Task: estimate the PBE result for B2 CoTi in Pm-3m.
Answer: unit-cell volume 26.59 Å³ and number of atoms in the cell 2

Task: estimate the r2SCAN result for SrCaN in P-3m1, trigonal.
Answer: unit-cell volume (6 atoms) 160.7 Å³

Q: What does PBEsol give for RuIrCu2Al2 in Fmm2, orthorhombic?
A: The unit-cell volume (Z = 4) is 320.6 Å³.

Task: estimate the MACE-MPA-0+D3(BJ) (machine-learned potential) result for Ga2Br4ICl in Cm, monoclinic.
Answer: unit-cell volume (16 atoms) 458.3 Å³ and volume per atom 28.65 Å³

Task: estimate the optB88-vdW result for rock-salt YN in Fm-3m.
Answer: unit-cell volume 117.3 Å³ and number of formula units Z 4

Task: estimate the rigid-ion Morse (force field) result for gadolinium pyrosilicate in C2/m, monoclinic.
Answer: unit-cell volume 299.1 Å³, number of atoms in the cell 22 and volume per atom 13.59 Å³

Task: estimate the PET-MAD-S 1.6+D3(BJ) (machine-learned potential) result for AlGa3Se4Te2 in Cm, monoclinic.
Answer: unit-cell volume (20 atoms) 539.6 Å³

Q: What does HSE06 give for HgZn2S3 in Fdd2, orthorhombic?
A: The unit-cell volume (96 atoms) is 2085 Å³ and the volume per atom is 21.72 Å³.